Calculated properties

DFT-r2SCAN run on LiNbCoGa [F4̄3m] finished: mean Bader effective charge QB of Li = 0.81 e, mean Bader effective charge QB of Nb = 0.85 e, mean Bader effective charge QB of Co = -1.16 e, mean Bader effective charge QB of Ga = -0.50 e
DFT-r2SCAN run on Nb₂IrPd [P4/mmm] finished: mean Bader effective charge QB of Nb = 1.07 e, mean Bader effective charge QB of Ir = -1.31 e, mean Bader effective charge QB of Pd = -0.83 e
r²SCAN+rVV10 run on Fr₂PSe₅ [P1̄] finished: mean Bader effective charge QB of Fr = 0.81 e, mean Bader effective charge QB of P = 0.52 e, mean Bader effective charge QB of Se = -0.43 e
DFT-r2SCAN run on Zr₂Cu₅Zn₁₂ [R3̄m] finished: mean Bader effective charge QB of Zr = 1.50 e, mean Bader effective charge QB of Cu = -0.28 e, mean Bader effective charge QB of Zn = -0.13 e
DFT-r2SCAN run on ordered Hf₀.₅Zr₀.₅Ga [I4₁md] finished: mean Bader effective charge QB of Hf = 1.33 e, mean Bader effective charge QB of Zr = 1.37 e, mean Bader effective charge QB of Ga = -1.35 e
DFT-r2SCAN run on Pd3ZnSb [P21/m] finished: mean Bader effective charge QB of Pd = -0.31 e, mean Bader effective charge QB of Zn = 0.44 e, mean Bader effective charge QB of Sb = 0.49 e
DFT-r2SCAN run on Ba₃Mg₇Au₄ [C2/m] finished: mean Bader effective charge QB of Ba = 1.13 e, mean Bader effective charge QB of Mg = 1.06 e, mean Bader effective charge QB of Au = -2.71 e
r²SCAN+rVV10 run on ordered Mg₀.₄Cd₀.₆Se [I4̄m2] finished: mean Bader effective charge QB of Mg = 1.65 e, mean Bader effective charge QB of Cd = 0.81 e, mean Bader effective charge QB of Se = -1.15 e
DFT-r2SCAN run on La3GaGe [Pmmn] finished: mean Bader effective charge QB of La = 1.04 e, mean Bader effective charge QB of Ga = -1.43 e, mean Bader effective charge QB of Ge = -1.69 e
r²SCAN+rVV10 run on Hg₂Ga₂I₇ [P1] finished: mean Bader effective charge QB of Hg = 0.20 e, mean Bader effective charge QB of Ga = 1.02 e, mean Bader effective charge QB of I = -0.35 e
DFT-r2SCAN run on ordered FrCd₀.₅Zn₁.₅F₆ [R3̄m] finished: mean Bader effective charge QB of Fr = 0.96 e, mean Bader effective charge QB of Cd = 1.56 e, mean Bader effective charge QB of Zn = 1.68 e, mean Bader effective charge QB of F = -0.71 e
DFT-r2SCAN run on YCu8Ga4 [I4/mmm] finished: mean Bader effective charge QB of Y = 1.72 e, mean Bader effective charge QB of Cu = -0.19 e, mean Bader effective charge QB of Ga = -0.04 e
DFT-r2SCAN run on Ca₈NiAu₂ [C2/m] finished: mean Bader effective charge QB of Ca = 1.14 e, mean Bader effective charge QB of Ni = -3.32 e, mean Bader effective charge QB of Au = -2.89 e
DFT-r2SCAN run on GdZnAl [P63/mmc] finished: mean Bader effective charge QB of Gd = 1.36 e, mean Bader effective charge QB of Zn = -1.30 e, mean Bader effective charge QB of Al = -0.05 e
DFT-r2SCAN run on Ag2TiGeO5 [Cmc21] finished: mean Bader effective charge QB of Ag = 0.65 e, mean Bader effective charge QB of Ti = 2.30 e, mean Bader effective charge QB of Ge = 2.48 e, mean Bader effective charge QB of O = -1.22 e
DFT-r2SCAN run on V₂MoB₄ [Immm] finished: mean Bader effective charge QB of V = 1.11 e, mean Bader effective charge QB of Mo = 1.03 e, mean Bader effective charge QB of B = -0.81 e
r²SCAN+rVV10 run on Sr₂Ag₃AuSb₄ [P4̄m2] finished: mean Bader effective charge QB of Sr = 1.46 e, mean Bader effective charge QB of Ag = -0.28 e, mean Bader effective charge QB of Au = -0.66 e, mean Bader effective charge QB of Sb = -0.35 e
DFT-r2SCAN run on Ti2MnIr2AuGa2 [Pmm2] finished: mean Bader effective charge QB of Ti = 1.45 e, mean Bader effective charge QB of Mn = 0.29 e, mean Bader effective charge QB of Ir = -1.39 e, mean Bader effective charge QB of Au = -0.81 e, mean Bader effective charge QB of Ga = 0.21 e
DFT-r2SCAN run on Eu3Zn2Sb3O14 [R-3m] finished: mean Bader effective charge QB of Eu = 2.12 e, mean Bader effective charge QB of Zn = 1.38 e, mean Bader effective charge QB of Sb = 3.10 e, mean Bader effective charge QB of O = -1.31 e
DFT-r2SCAN run on CsSmO₂ [P6₃/mmc] finished: mean Bader effective charge QB of Cs = 0.78 e, mean Bader effective charge QB of Sm = 2.12 e, mean Bader effective charge QB of O = -1.45 e
DFT-r2SCAN run on SrMgGe3 [Cmcm] finished: mean Bader effective charge QB of Sr = 1.38 e, mean Bader effective charge QB of Mg = 1.57 e, mean Bader effective charge QB of Ge = -0.99 e
DFT-r2SCAN run on SrRhGe [P213] finished: mean Bader effective charge QB of Sr = 1.39 e, mean Bader effective charge QB of Rh = -1.10 e, mean Bader effective charge QB of Ge = -0.29 e
r²SCAN+rVV10 run on Cs₂H₂Cl₃F [Fmm2] finished: mean Bader effective charge QB of Cs = 0.88 e, mean Bader effective charge QB of H = 0.56 e, mean Bader effective charge QB of Cl = -0.69 e, mean Bader effective charge QB of F = -0.80 e
r²SCAN+rVV10 run on RbTl₂IrBr₆ [Pmmn] finished: mean Bader effective charge QB of Rb = 0.87 e, mean Bader effective charge QB of Tl = 0.70 e, mean Bader effective charge QB of Ir = 0.73 e, mean Bader effective charge QB of Br = -0.50 e
DFT-r2SCAN run on Mg5AgIn [P4/mmm] finished: mean Bader effective charge QB of Mg = 1.12 e, mean Bader effective charge QB of Ag = -2.86 e, mean Bader effective charge QB of In = -2.76 e
r²SCAN+U run on K₄Fe₂O₅ [P2₁/c] finished: mean Bader effective charge QB of K = 0.82 e, mean Bader effective charge QB of Fe = 1.71 e, mean Bader effective charge QB of O = -1.34 e
r²SCAN+rVV10 run on BaAg₃Bi₂ [C2/m] finished: mean Bader effective charge QB of Ba = 1.28 e, mean Bader effective charge QB of Ag = -0.09 e, mean Bader effective charge QB of Bi = -0.50 e
DFT-r2SCAN run on Ni2IrZn [Cmmm] finished: mean Bader effective charge QB of Ni = 0.07 e, mean Bader effective charge QB of Ir = -0.56 e, mean Bader effective charge QB of Zn = 0.42 e
r²SCAN+rVV10 run on CaPS₄ [P1̄] finished: mean Bader effective charge QB of Ca = 1.54 e, mean Bader effective charge QB of P = 1.60 e, mean Bader effective charge QB of S = -0.79 e
DFT-r2SCAN run on AgMgGaF6 [P-31c] finished: mean Bader effective charge QB of Ag = 0.84 e, mean Bader effective charge QB of Mg = 1.79 e, mean Bader effective charge QB of Ga = 2.19 e, mean Bader effective charge QB of F = -0.80 e
r²SCAN+U run on Na₃Np₄O₁₂ [R3̄] finished: mean Bader effective charge QB of Na = 0.89 e, mean Bader effective charge QB of Np = 2.76 e, mean Bader effective charge QB of O = -1.14 e
DFT-r2SCAN run on Sc4ZrCu [P4/mmm] finished: mean Bader effective charge QB of Sc = 0.92 e, mean Bader effective charge QB of Zr = -1.56 e, mean Bader effective charge QB of Cu = -2.14 e